With r2SCAN+rVV10, we obtain for Tl3Y2NpTe6 (space group C2/m) a maximum spin moment within an atomic sphere of 3.82 μ_B.

With r2SCAN, we obtain for CuPdF6 (space group P-1) a single-crystal elastic constant C24 of -6.8 GPa, a single-crystal elastic constant C25 of -7.4 GPa, a single-crystal elastic constant C26 of -0.7 GPa, a single-crystal elastic constant C34 of -1.4 GPa, a single-crystal elastic constant C35 of -2.6 GPa and a single-crystal elastic constant C36 of 2.1 GPa.

Calculations on orthorhombic ZrTa₃Co₂ (space group Fmm2, No. 42) with r2SCAN yield a Fermi-level DOS including spin-orbit effects of 0.89 per eV per atom and a cohesive energy including spin-orbit coupling of 6.37 eV per atom.

Calculations on layered hexagonal MgMoN₂ with r2SCANh yield a calculated energy band gap of 1.28 eV.

Calculations on substitutional B complexed with substitutional Mg in cubic diamond (carbon) with r2SCAN yield an ε(+1/0) − E_v of 0.88 eV, an ε(0/-1) − E_v of 1.70 eV and an ε(-1/-2) − E_v of 3.49 eV.

Calculations on orthorhombic Zr₂Pd₅Pt (space group Pbam, No. 55) with r2SCAN yield a σ_abs/V for a small spherical nanoparticle in water at λ = 400–700 nm of 6.9 μm²/μm³ and a σ_abs/V for a small spherical nanoparticle in water at λ = 700–1350 nm of 1.5 μm²/μm³.

With r2SCAN+rVV10, we obtain for Tl5InI6 (space group C2/m) a main component V_zz of the EFG tensor at In of 0.086 ×10²¹ V/m², an EFG asymmetry (In) of 0.04, an In NQCC (absolute value) of 1.60 MHz and a highest zero-field quadrupole resonance frequency of the In nuclei of 0.267 MHz.

Calculations on triclinic C₁₇H₁₂BrNO (space group P1̄, No. 2) with r2SCAN+rVV10 yield a NN H–N separation of 1.01 angstrom, a NN C–H separation of 1.08 angstrom, a NN C–O separation of 1.23 angstrom, a shortest C–C bond length of 1.37 angstrom and a NN C–Br separation of 1.90 angstrom.

With r2SCAN, we obtain for tetragonal ZrSiAs (space group P4/nmm, No. 129) a real relative permittivity (n² − k²) at 633 nm of 9.9 and an imaginary part of the dielectric function at 633 nm of 12.

With r2SCAN+rVV10, we obtain for monoclinic K₂Ag₂PuSe₄ (space group C2/m, No. 12) an electron effective mass along b of 3.0 m₀ and a m_e* along a of 12 m₀.

With r2SCAN, we obtain for tetragonal ZrPd₆Cu (space group P4/mmm, No. 123) a modulus of rigidity (G) of 54.1 GPa, a tensile modulus of 148 GPa, a Poisson's coefficient ν of 0.36, a mass density of 10.9 g/cm^3, a bulk modulus B of 179 GPa and an A_U of 2.3.

Calculations on InGa3PSb3 (space group P3m1) with PET-MAD-S 1.6 (machine-learned potential) yield a lowest zone-centre optic mode frequency (negative when imaginary) of 31.44 cm-1.

Calculations on Sc substituting for Ti in trigonal TiNi₂Si₆ (space group P3̄m1, No. 164) (1 in 4) with r2SCAN+SOC yield a density of states within about 0.4 eV of the Fermi energy of 0.302 states/eV per atom.

Calculations on trigonal CrRhAsO₆ (space group P3̄1c, No. 163) with r2SCAN+U yield an occupation n_4p per As atom of 1.1, an occupied As 4p band center relative to the Fermi level of -6.93 eV, an occupation n_2p per O atom of 4.9 and an occupied O 2p band center relative to the Fermi level of -4.26 eV.

Calculations on tetragonal HfRh₄Zn₂Ga (space group P4/mmm, No. 123) with r2SCAN yield a formation energy from the elements of -0.81 eV per atom.

Calculations on aluminate sodalite Cd₄Al₆O₁₂S with r2SCAN yield a single-axis rms displacement u_rms (Cd, 298 K) of 0.093 angstrom, a single-axis rms displacement u_rms (Al, 298 K) of 0.077 angstrom, a single-axis rms displacement u_rms (O, 298 K) of 0.097 angstrom and a single-axis rms displacement u_rms (S, 298 K) of 0.093 angstrom.

With GLLB-SC, we obtain for monoclinic mercury(II) cyanamide (HgCN₂) (space group C2/m, No. 12) a calculated energy band gap of 1.71 eV.

With r2SCAN+U, we obtain for monoclinic chromium(II) fluoride (CrF₂) (space group P2₁/c, No. 14) a u_rms(Cr) along a at 298 K of 0.096 angstrom, an rms displacement u_rms of Cr along [010] at T = 298 K of 0.102 angstrom, an rms thermal displacement of Cr atoms parallel to c at 298 K of 0.089 angstrom, a u_rms(F) along a at 298 K of 0.119 angstrom, an rms displacement u_rms of F along [010] at T = 298 K of 0.135 angstrom and an rms thermal displacement of F atoms parallel to c at 298 K of 0.120 angstrom.

With r2SCAN, we obtain for SrCaPd2O5 (space group P21212) a formation energy from the elements of -1.72 eV per atom.

Calculations on monoclinic PuP₄O₁₂ (space group C2/m, No. 12) with r2SCAN+U yield a distance to the convex hull of 0.0 meV/atom and a mass density of 4.16 g/cm^3.

With r2SCAN, we obtain for tetragonal Rb₄Ca₃H₁₀ (space group I4/mmm, No. 139) a calculated E_g^dir of 3.65 eV.

Calculations on the (100) surface of Zr3Cu4Si4 (space group Immm) (ending in Zr3Cu4Si4 over Zr3Cu4Si4) with r2SCAN yield a scalar surface stress ½ Tr f (positive if tensile) of 2.0 N/m.

With r2SCAN+U, harmonic, we obtain for Ba2YCu3O7 (space group Pmmm) (remark: the same as without the splitting, since it is a metal in r²SCAN+U) an ω_max(Γ) with LO-TO splitting of 585 cm-1.

Calculations on tetragonal Sr₂CaMg₅ (space group I4/mmm, No. 139) with r2SCAN yield a 4d-projected local density of states at the Fermi level per eV per strontium atom of 1.24 and a 3d-projected local density of states at the Fermi level per eV per calcium atom of 1.06.

With r2SCAN, we obtain for tetragonal Au₄Zn₃Ga (space group I4/mmm, No. 139) a single-crystal elastic constant C11 of 172 GPa, a single-crystal elastic constant C12 of 90.1 GPa, a single-crystal elastic constant C13 of 125 GPa, a single-crystal elastic constant C33 of 132 GPa, a single-crystal elastic constant C44 of 34.9 GPa and a single-crystal elastic constant C66 of 5.4 GPa.

With r2SCAN, we obtain for tetragonal Rb₃MgH₅ (space group I4/mcm, No. 140) (remark: without LO-TO splitting) a highest-frequency Γ mode without LO–TO splitting of 1363 cm-1.

Calculations on monoclinic Sr₅RhAg (space group P2₁/m, No. 11) with r2SCAN yield a NN Sr–Rh separation of 3.02 angstrom and a NN Sr–Ag separation of 3.24 angstrom.

With r2SCAN, we obtain for orthorhombic SrAg₄Si₂ (space group Cmmm, No. 65) a bulk modulus B of 82 GPa.

Calculations on monoclinic Na₂Cr₂USe₆ (space group C2/m, No. 12) with r2SCAN yield a mean Bader atomic volume of sodium of 9.8 Å3, a mean Bader atomic volume of chromium of 11.1 Å3, a mean Bader atomic volume of uranium of 20.3 Å3 and a mean Bader atomic volume of selenium of 33.9 Å3.

Calculations on electrons in Zn2SnS4 (space group I-42m) with HSE06+SOC yield a 900 K Seebeck coefficient when doped to 1e+18 carriers per cubic centimeter of -488 μV/K, a 900 K Seebeck coefficient when doped to 1e+19 carriers per cubic centimeter of -294 μV/K and a 900 K Seebeck coefficient when doped to 1e+20 carriers per cubic centimeter of -135 μV/K.

With r2SCAN+rVV10, we obtain for InGaN₂(100) (Pmc2₁) [wurtzite (11-20)] deposited on AlAs(110) (F4̄3m), fit 2 a separation work of 1.46 J/m², a shortest film–substrate distance of 1.80 angstrom and an interface dipole potential step ΔV of -0.548 eV.

Calculations on tetragonal LiPd₂Al (space group I4/mmm, No. 139) with r2SCAN yield a mean atomic volume of 13.4 Å^3/atom.